Computed values

r2SCAN+rVV10, harmonic gives trigonal Bi$_{2}$SbTe$_{3}$ in P-3m1 a min. cell-doubling phonon freq. (r2SCAN, imaginary as negative) of 10 1/cm, a frequency of the top phonon branch at Γ at the r2SCAN level, ignoring LO-TO splitting of 175 1/cm, a minimum optical phonon frequency at q = 0 (r2SCAN, imaginary given as negative) of 15 1/cm, a r²SCAN mean phonon frequency of 85 1/cm, a zero-point energy E$_{ZP}$ from r2SCAN phonons of 15.8 meV/atom and a ratio of the frequencies just above and just below the lowest phonon gap in r2SCAN (1 for a gapless spectrum) of 1.